Computed values

DFT-r2SCAN predicts that magnesium diboride (MgB2) in Cmmm, No. 65 has an α²F-weighted log-average phonon energy from r2SCAN of 47.4 meV, a London magnetic penetration depth of the defect-free crystal from r2SCAN of 42 nm, a coherence length ξ of the defect-free superconductor calculated with the r2SCAN functional of 258 nm, a relative width of the superconducting gap distribution on the Fermi surface (r2SCAN functional) of 70 % and a r2SCAN product λ⟨ω²⟩ of EPC constant and mean square phonon frequency of 1873 meV².